formula	symmetry	functional	remark	net magnetic moment μ [Bohr magnetons per atom]
molybdenum phosphide (Mo3P5)	P-6m2, no. 187	r²SCAN	-	0.0
Ca2PbBi2O9	R-3	r²SCAN	-	0.0
KLaF4	P21/m	r²SCANh	-	0.0
Na2Sc2As2O	I4/mmm	r²SCAN+rVV10	-	0.0
calcium zirconium cobalt silicide (CaZrCoSi)	P4/nmm, no. 129	r²SCAN	the magnetic order is undecided	0.3
Mg2Cu3Zn intermetallic	R-3m, no. 166	r²SCAN	-	0.0
Mn4SiO6	I-4, no. 82	r²SCAN+U	-	0.0
sodium thallium sulfide (NaTlS2)	P63/mmc, no. 194	r²SCAN	-	0.0
copper indium chloride (Cu3InCl6)	P31m, no. 157	rev-vdW-DF2	-	0.0
SnI2Cl6	P-1, no. 2	rev-vdW-DF2	-	0.0
bismuth nickel selenide (BiNiSe2)	P4/nmm, no. 129	r²SCAN	the magnetic order is undecided	0.0
sodium lithium silver telluride (Na2LiAgTe2)	Pmc21, no. 26	r²SCAN+rVV10	-	0.0
K2Sr2Hg intermetallic	I4/mmm, no. 139	r²SCAN	-	0.0
CoO	P-3m1	r²SCAN+U	the magnetic order is undecided	0.1
Cs2S2O6 (caesium dithionate)	P63mc, no. 186	r²SCAN+rVV10	-	0.0
thallium tin fluoride (Tl2SnF6)	Fm-3m, no. 225	r²SCAN+U	-	0.0
cobalt hafnium titanium oxide (CoHfTiO5)	Cmc21, no. 36	GGA-PBE	-	0.0
cesium lithium lutetium fluoride (Cs2LiLuF6)	P-3m1, no. 164	HSE	-	0.0
cesium copper iodide (CsCu2I3)	Cmcm, no. 63	HSEsol	-	0.0
magnesium nickel iridium oxide (Mg2NiIrO6)	R3, no. 146	r²SCAN+U	-	0.1
KNbMoO6	Cc	r²SCAN	-	0.0
AgCd2TaF6	P-31m	r²SCAN+rVV10	-	0.0
Mg3PoS2	Cmc21, no. 36	r²SCAN	-	0.0
NiPt3	C2/m	GGA-PBEsol	-	0.3
cobalt manganese oxide (CoMnO4)	I41md, no. 109	r²SCAN	-	0.2
NbTeSe	P3m1, no. 156	vdW-DF3-opt2	-	0.0
Rb2CrF4	P4/mmm	HSE	-	0.0
CaIr3In4 intermetallic	P4/mmm, no. 123	r²SCAN	-	0.0
mercury uranium oxide (Hg2UO4)	P2/m, no. 10	r²SCAN+rVV10	-	0.0
Ruddlesden-Popper Ba2ZrS4	-	r²SCANh	-	0.0
Y2Ag2In	I4/mmm	r²SCAN	-	0.0
NpHg	P4/mmm	GGA-PBE	-	0.0